Computed values

r²SCAN+rVV10 predicts that Tl<sub>2</sub>PuSnTe<sub>4</sub> in P2/m, No. 10 has a ΔE<sub>hull</sub> of 30 meV/atom, a cohesive energy of 3.38 eV atom⁻¹, a DOS at E<sub>F</sub> of 0.54 per eV per atom, an unrenormalized Sommerfeld coefficient γ<sub>0</sub> of 10.24 mJ/(mol K²), a density of 7.80 g cm⁻³ and a spin-orbit-corrected formation energy per atom of -0.611 eV atom⁻¹.
DFT-r2SCAN predicts that Ni<sub>2</sub>RhCu in Pmmm, No. 47 has a ΔE<sub>hull</sub> of 49 meV/atom, a cohesive energy of 4.61 eV atom⁻¹, a DOS at E<sub>F</sub> of 0.99 per eV per atom, an unrenormalized Sommerfeld coefficient γ<sub>0</sub> of 9.32 mJ/(mol K²) and a density of 10.05 g cm⁻³.